{"compound": "SnZnO2", "space_group": "P3m1", "method": "GGA-PBEsol", "volume of the unit cell [Å³]": 177.8, "number of formula units Z": 3}